Simulation summary

At the HSE06 + SOC level, conduction electrons in tetragonal Hf$_{2}$Pt$_{4}$Sb$_{4}$Zr [I$\bar{4}$2m] shows a Seebeck coefficient at 300 K (doping 1e+18 per cm³) of -446 μV/K, a Seebeck coefficient at 300 K (doping 1e+19 per cm³) of -257 μV/K, a Seebeck coefficient at 300 K (doping 1e+20 per cm³) of -136 μV/K and a Seebeck coefficient at 300 K (doping 1e+21 per cm³) of -71 μV/K. At the HSE06 + SOC level, holes in KLaGeS4 [P21] shows a Seebeck coefficient at 300 K (doping 1e+18 per cm³) of 567 μV/K, a Seebeck coefficient at 300 K (doping 1e+19 per cm³) of 369 μV/K, a Seebeck coefficient at 300 K (doping 1e+20 per cm³) of 179 μV/K and a Seebeck coefficient at 300 K (doping 1e+21 per cm³) of 29 μV/K. According to HSE06 + SOC, conduction electrons in orthorhombic CuIrS$_{4}$Sn [Imma] has a Seebeck coefficient at 300 K (doping 1e+18 per cm³) of -391 μV/K, a Seebeck coefficient at 300 K (doping 1e+19 per cm³) of -202 μV/K and a Seebeck coefficient at 300 K (doping 1e+20 per cm³) of -70 μV/K. At the HSE06 + SOC level, conduction electrons in orthorhombic SSeSi [Ima2] shows a Seebeck coefficient at 300 K (doping 1e+18 per cm³) of -502 μV/K, a Seebeck coefficient at 300 K (doping 1e+19 per cm³) of -306 μV/K, a Seebeck coefficient at 300 K (doping 1e+20 per cm³) of -125 μV/K and a Seebeck coefficient at 300 K (doping 1e+21 per cm³) of -33 μV/K. According to HSE06 + SOC, holes in BaCu2SiTe4 [I222] has a Seebeck coefficient at 300 K (doping 1e+18 per cm³) of 396 μV/K, a Seebeck coefficient at 300 K (doping 1e+19 per cm³) of 203 μV/K and a Seebeck coefficient at 300 K (doping 1e+20 per cm³) of 63 μV/K. At the r2SCAN + SOC level, electrons in CsAu3Se2 [P-3m1] shows a Seebeck coefficient at 300 K (doping 1e+18 per cm³) of -515 μV/K, a Seebeck coefficient at 300 K (doping 1e+19 per cm³) of -320 μV/K, a Seebeck coefficient at 300 K (doping 1e+20 per cm³) of -145 μV/K and a Seebeck coefficient at 300 K (doping 1e+21 per cm³) of -52 μV/K. According to r2SCAN + SOC, conduction electrons in monoclinic B$_{2}$Ca$_{3}$S$_{6}$ [C2/c] has a Seebeck coefficient at 300 K (doping 1e+18 per cm³) of -635 μV/K, a Seebeck coefficient at 300 K (doping 1e+19 per cm³) of -437 μV/K, a Seebeck coefficient at 300 K (doping 1e+20 per cm³) of -244 μV/K and a Seebeck coefficient at 300 K (doping 1e+21 per cm³) of -87 μV/K. According to r2SCAN + SOC, conduction electrons in monoclinic Ca$_{7}$N$_{9}$NbSi$_{2}$ [P2$_{1}$/m] has a Seebeck coefficient at 300 K (doping 1e+18 per cm³) of -483 μV/K, a Seebeck coefficient at 300 K (doping 1e+19 per cm³) of -288 μV/K, a Seebeck coefficient at 300 K (doping 1e+20 per cm³) of -117 μV/K and a Seebeck coefficient at 300 K (doping 1e+21 per cm³) of -21 μV/K. At the r2SCAN + SOC level, conduction electrons in orthorhombic P$_{6}$Sn$_{2}$Sr$_{5}$ [Pbam] (remark: The undoped crystal's own electrons and holes change the coefficient by 10 μV/K or more up to 10¹⁸ per cm³ at 900 K, and the second set's often at heavier doping and lower temperature too. Those values hang on the gap, and on giving electrons and holes the same relaxation time. r2SCAN usually makes a gap too narrow. HSE06 gives these bands a gap of 1.02 eV) shows a Seebeck coefficient at 300 K (doping 1e+18 per cm³) of -327 μV/K, a Seebeck coefficient at 300 K (doping 1e+19 per cm³) of -154 μV/K and a Seebeck coefficient at 300 K (doping 1e+20 per cm³) of -66 μV/K. At the r2SCAN + SOC level, hole carriers in rhombohedral Ge$_{3}$SnTe$_{4}$ [R3m] (remark: The undoped crystal's own electrons and holes change the coefficient by 10 μV/K or more up to 10¹⁸ per cm³ at 300 K, up to 10¹⁹ at 600 K and up to 10¹⁹ at 900 K, and the second set's often at heavier doping and lower temperature too. Those values hang on the gap, and on giving electrons and holes the same relaxation time. r2SCAN usually makes a gap too narrow. HSE06 gives these bands a gap of 0.17 eV) shows a Seebeck coefficient at 300 K (doping 1e+18 per cm³) of 172 μV/K, a Seebeck coefficient at 300 K (doping 1e+19 per cm³) of 80 μV/K and a Seebeck coefficient at 300 K (doping 1e+20 per cm³) of 108 μV/K. According to r2SCAN + SOC, conduction electrons in tetragonal BaCa$_{2}$H$_{14}$Ti$_{2}$ [I4/mmm] has a Seebeck coefficient at 300 K (doping 1e+18 per cm³) of -504 μV/K, a Seebeck coefficient at 300 K (doping 1e+19 per cm³) of -309 μV/K, a Seebeck coefficient at 300 K (doping 1e+20 per cm³) of -133 μV/K and a Seebeck coefficient at 300 K (doping 1e+21 per cm³) of -35 μV/K. At the r2SCAN + SOC level, hole carriers in high carnegieite (AlNaO$_{4}$Si) (remark: The holes are so heavy that they may hop rather than move in bands, which the calculation assumes) shows a Seebeck coefficient at 300 K (doping 1e+18 per cm³) of 827 μV/K, a Seebeck coefficient at 300 K (doping 1e+19 per cm³) of 629 μV/K, a Seebeck coefficient at 300 K (doping 1e+20 per cm³) of 430 μV/K and a Seebeck coefficient at 300 K (doping 1e+21 per cm³) of 234 μV/K. At the r2SCAN + SOC level, conduction electrons in rhombohedral AsGaSZn [R3m] shows a Seebeck coefficient at 300 K (doping 1e+18 per cm³) of -238 μV/K, a Seebeck coefficient at 300 K (doping 1e+19 per cm³) of -86 μV/K and a Seebeck coefficient at 300 K (doping 1e+20 per cm³) of -36 μV/K. At the r2SCAN + SOC level, conduction electrons in trigonal Ag$_{2}$GaInO$_{4}$ [P$\bar{3}$m1] (remark: The undoped crystal's own electrons and holes change the coefficient by 10 μV/K or more up to 10¹⁸ per cm³ at 900 K, and the second set's often at heavier doping and lower temperature too. Those values hang on the gap, and on giving electrons and holes the same relaxation time. r2SCAN usually makes a gap too narrow. HSE06 gives these bands a gap of 1.74 eV) shows a Seebeck coefficient at 300 K (doping 1e+18 per cm³) of -353 μV/K, a Seebeck coefficient at 300 K (doping 1e+19 per cm³) of -168 μV/K and a Seebeck coefficient at 300 K (doping 1e+20 per cm³) of -49 μV/K. According to r2SCAN + SOC, hole carriers in trigonal AsTe [P$\bar{3}$m1] (remark: The undoped crystal's own electrons and holes change the coefficient by 10 μV/K or more up to 10¹⁹ per cm³ at 300 K, up to 10²⁰ at 600 K and up to 10²⁰ at 900 K, and the second set's often at heavier doping and lower temperature too. Those values, of which some even have their sign reversed, hang on the overlap, and on giving electrons and holes the same relaxation time. r2SCAN can close a real gap) has a Seebeck coefficient at 300 K (doping 1e+18 per cm³) of -34 μV/K, a Seebeck coefficient at 300 K (doping 1e+20 per cm³) of 88 μV/K and a Seebeck coefficient at 300 K (doping 1e+21 per cm³) of 10 μV/K. At the HSE06 + SOC level, conduction electrons in monoclinic Na$_{5}$O$_{6}$Re [C2/m] shows a Seebeck coefficient at 300 K (doping 1e+18 per cm³) of -661 μV/K, a Seebeck coefficient at 300 K (doping 1e+19 per cm³) of -463 μV/K, a Seebeck coefficient at 300 K (doping 1e+20 per cm³) of -270 μV/K and a Seebeck coefficient at 300 K (doping 1e+21 per cm³) of -107 μV/K. At the r2SCAN + SOC level, hole carriers in rhombohedral Mo$_{2}$O$_{11}$Sb$_{2}$ [R$\bar{3}$m] shows a Seebeck coefficient at 300 K (doping 1e+18 per cm³) of 707 μV/K, a Seebeck coefficient at 300 K (doping 1e+19 per cm³) of 509 μV/K, a Seebeck coefficient at 300 K (doping 1e+20 per cm³) of 317 μV/K and a Seebeck coefficient at 300 K (doping 1e+21 per cm³) of 166 μV/K. According to HSE06 + SOC, conduction electrons in trigonal Ga$_{5}$La$_{3}$O$_{14}$Pd [P321] (remark: The electrons are so heavy that they may hop rather than move in bands, which the calculation assumes) has a Seebeck coefficient at 300 K (doping 1e+18 per cm³) of -746 μV/K, a Seebeck coefficient at 300 K (doping 1e+19 per cm³) of -547 μV/K, a Seebeck coefficient at 300 K (doping 1e+20 per cm³) of -349 μV/K and a Seebeck coefficient at 300 K (doping 1e+21 per cm³) of -148 μV/K. At the r2SCAN + SOC level, hole carriers in monoclinic S$_{6}$ScSr$_{2}$Ta [P2$_{1}$/c] (remark: The undoped crystal's own electrons and holes change the coefficient by 10 μV/K or more up to 10¹⁸ per cm³ at 900 K, and the second set's often at heavier doping and lower temperature too. Those values hang on the gap, and on giving electrons and holes the same relaxation time. r2SCAN usually makes a gap too narrow. HSE06 gives these bands a gap of 1.62 eV) shows a Seebeck coefficient at 300 K (doping 1e+18 per cm³) of 462 μV/K, a Seebeck coefficient at 300 K (doping 1e+19 per cm³) of 271 μV/K, a Seebeck coefficient at 300 K (doping 1e+20 per cm³) of 116 μV/K and a Seebeck coefficient at 300 K (doping 1e+21 per cm³) of 56 μV/K. At the r2SCAN + SOC level, hole carriers in double perovskite Ba$_{2}$MoO$_{6}$Zn shows a Seebeck coefficient at 300 K (doping 1e+18 per cm³) of 749 μV/K, a Seebeck coefficient at 300 K (doping 1e+19 per cm³) of 550 μV/K, a Seebeck coefficient at 300 K (doping 1e+20 per cm³) of 352 μV/K and a Seebeck coefficient at 300 K (doping 1e+21 per cm³) of 158 μV/K. According to HSE06 + SOC, hole carriers in orthorhombic BeO$_{4}$Zn$_{3}$ [Pmn2$_{1}$] has a Seebeck coefficient at 300 K (doping 1e+18 per cm³) of 581 μV/K, a Seebeck coefficient at 300 K (doping 1e+19 per cm³) of 385 μV/K, a Seebeck coefficient at 300 K (doping 1e+20 per cm³) of 207 μV/K and a Seebeck coefficient at 300 K (doping 1e+21 per cm³) of 100 μV/K. At the HSE06 + SOC level, hole carriers in monoclinic FInSe [C2/m] shows a Seebeck coefficient at 300 K (doping 1e+18 per cm³) of 566 μV/K, a Seebeck coefficient at 300 K (doping 1e+19 per cm³) of 369 μV/K, a Seebeck coefficient at 300 K (doping 1e+20 per cm³) of 185 μV/K and a Seebeck coefficient at 300 K (doping 1e+21 per cm³) of 50 μV/K. According to HSE06 + SOC, conduction electrons in rhombohedral AlAsCdSe [R3m] has a Seebeck coefficient at 300 K (doping 1e+18 per cm³) of -229 μV/K, a Seebeck coefficient at 300 K (doping 1e+19 per cm³) of -79 μV/K and a Seebeck coefficient at 300 K (doping 1e+20 per cm³) of -21 μV/K. According to HSE06 + SOC, holes in SrGaAlSe4 [P4/nbm] has a Seebeck coefficient at 300 K (doping 1e+18 per cm³) of 616 μV/K, a Seebeck coefficient at 300 K (doping 1e+19 per cm³) of 418 μV/K, a Seebeck coefficient at 300 K (doping 1e+20 per cm³) of 224 μV/K and a Seebeck coefficient at 300 K (doping 1e+21 per cm³) of 62 μV/K.